* Pd2Pt2Sn in C2/m: r²SCAN formation energy per atom -0.34 eV atom⁻¹
* Pt2Ag2Au3 in C2/m: r²SCAN plasma energy 6.10 eV, RMS Fermi velocity 8.16 ×10⁵ m/s, ρλ 11.2 ×10⁻¹⁶ Ω m², minimum plasma energy ħω_p 5.35 eV, maximum plasma frequency 7.07 eV, figure of merit ρλ along the optimal transport axis 8.44 ×10⁻¹⁶ Ω m²
* MnFe5 in Cm: r²SCAN average volume per atom 12.6 Å3/atom
* (010) Cu1 Mn3 O16 P4 surface in Pm, 2 O termination above Mn2P2O4 and, on the other side, 2 O termination above CuMnP2O4: r²SCAN mean surface energy γ 0.42 J/m^2, isotropic part of the mean tensile surface stress -0.2 N/m
* B2 Ca1 Ge2 O6 in R-3: HSE06 theoretical electronic band gap 4.66 eV
* F5 Pd1 Rb1 in Imma: r²SCAN shifted to the HSE06 gap theoretical absorption onset energy minus bandgap 0.78 eV, absorption threshold for vertical transitions at α = 10 μm⁻¹ 2.96 eV, optical absorption coefficient for vertical transitions at a wavelength of 589 nm 0.00 per μm, limiting efficiency of a 0.5-micrometre-thick solar cell based on the direct absorption spectrum 8.8 %
* Li2CdSnBr6 in R3, -0.75% biaxial strain in the (10-10) plane: MACE-MPA-0 (machine-learned potential) lowest q = 0 optical phonon frequency ν_opt (minus sign if imaginary) 45.32 cm-1
* Ga1 Mg15 in P-6m2: r²SCAN mean atoms-in-molecules (AIM) charge on Ga -2.59 e